Computed values

When AgNiIn3 (P3m1) is calculated with r²SCAN, the c-axis resistivity scaling figure of merit (ρ_0λ) is 21.88 10⁻¹⁶ Ω m².
We ran r²SCAN on SrNi3Si2 (P6/mmm) and found that its c-axis resistivity scaling figure of merit (ρ_0λ) is 7.282 10⁻¹⁶ Ω m².
We ran GGA-PBEsol on Ta2B (ditantalum boride) (R3m) (lattice fixed to that of Zr2B) and found that its c-axis resistivity scaling figure of merit (ρ_0λ) is 30.57 10⁻¹⁶ Ω m².